- Al₂Cu₂Pt [Cm]: mBEEF volume of the unit cell (10 atoms) 130.7 Å³
- Pb₃Zn₅Si₄ [P-43m]: WC volume of the unit cell 256.9 Å³, number of atoms in the cell 12
- La2ScAlO6 [R-3]: PET-OMat-S (machine-learned potential) volume of the unit cell (hexagonal axes, Z = 3) 369.4 Å³, volume per atom 12.31 Å³
- Ag2ZnSnS4 [I-42m]: SevenNet-l3i5+D3(BJ) (machine-learned potential) volume of the unit cell (16 atoms) 362.3 Å³
- GaTa [Cmmm]: PET-OMat-S (machine-learned potential) volume of the unit cell (Z = 2) 67.16 Å³
- InCu₃Au₂ [P-62m]: DFT (PBEsol) volume of the unit cell (Z = 1) 90.25 Å³
- Hf3TaC [Pm-3m]: DFT (PBEsol) volume of the unit cell 88.38 Å³, number of formula units Z 1, volume per atom 17.68 Å³
- SnSTe [C2/m]: rev-vdW-DF2 volume of the unit cell 354.8 Å³, number of atoms in the cell 12, volume per atom 29.57 Å³
- Ga₂Ni₄FeMn [P4/mmm]: DFT (PBEsol) volume of the unit cell (8 atoms) 91.57 Å³
- ZnPd₂Cd [Fm-3m]: rMS-RPBEl volume of the unit cell 250.7 Å³, number of atoms in the cell 16
- cubic double perovskite TaBiBa₂O₆: DFT (PBEsol) volume of the unit cell (40 atoms) 629.5 Å³
- Al₂CaC₂ [P-3m1]: r2SCAN meta-GGA volume of the unit cell 64.80 Å³, number of formula units Z 1
- Sn₃Zr₅ [P6₃/mcm]: DFT (PBEsol) volume of the unit cell (Z = 2) 353.4 Å³
- Al₈Pt₃Ni [Pm-3m]: r2SCAN meta-GGA volume of the unit cell (Z = 1) 199.0 Å³
- Al₃Au₄Hf [R-3m]: r2SCAN meta-GGA volume of the unit cell (hexagonal axes, Z = 3) 408.5 Å³
- Pd₂Ge₃ [P6₃/mmc]: PET-OMAD-S (machine-learned potential) volume of the unit cell 172.0 Å³, number of atoms in the cell 10
- Hg₂BeTeSe₂ [Cmc2₁]: DFT (PBEsol) volume of the unit cell 620.0 Å³, number of formula units Z 4
- CSi₅ [Cmc2₁]: GFN1-xTB (tight binding) volume of the unit cell 465.2 Å³, number of atoms in the cell 24, volume per atom 19.38 Å³
- Nb2Co2GeGa [Pmc21]: DFT (PBEsol) volume of the unit cell 165.9 Å³, number of formula units Z 2
- LiCoF4 [P21/c]: r2SCAN meta-GGA volume of the unit cell (12 atoms) 127.6 Å³
- monoclinic GaTe [C2/m]: r²SCAN+rVV10 volume of the unit cell (Z = 12) 730.8 Å³
- Al₃In₃Se₂Te₄ [Cm]: HSE06+D3 volume of the unit cell 777.7 Å³, number of formula units Z 2
- SrNb2V2O11 [Cm]: r2SCAN meta-GGA volume of the unit cell (Z = 2) 474.6 Å³
- Hf₄P₂N₃ [R-3m]: r2SCAN meta-GGA volume of the unit cell (hexagonal axes, Z = 3) 371.5 Å³
- SnLi₂S₃ [Cmc2₁]: DFT (PBEsol) volume of the unit cell (Z = 4) 525.0 Å³
- SrMg2Cd [Cmcm]: r2SCAN meta-GGA volume of the unit cell (16 atoms) 459.5 Å³
- hexagonal SmO₃H₃: HSE06+D3 volume of the unit cell 124.6 Å³, number of formula units Z 2
- LaYbSe3 [Cmcm]: r²SCAN+rVV10 volume of the unit cell (20 atoms) 535.0 Å³
- CuSr₂N₂O₈ [C2/m]: r2SCAN meta-GGA volume of the unit cell 336.5 Å³, number of atoms in the cell 26
- linnaeite (Co₃S₄): BEEF-vdW volume of the unit cell 847.3 Å³, number of atoms in the cell 56, volume per atom 15.13 Å³
- 51R-SiC [R3m]: Tersoff (force field) volume of the unit cell (hexagonal axes) 1029 Å³, number of atoms in the cell 102
- Hf₂SrBaO₆ [Amm2]: r2SCAN meta-GGA volume of the unit cell (20 atoms) 282.5 Å³